Computed values

Compound & Symmetry & Method & Result \\
\hline
L10 CuNi & - & EAM (force field) & unit cell volume (2 atoms) 22.68 Å³ \\
lead zirconium titanium oxide Pb₂ZrTiO₆ & I4mm, #107 & LAK & unit cell volume (20 atoms) 281.5 Å³ \\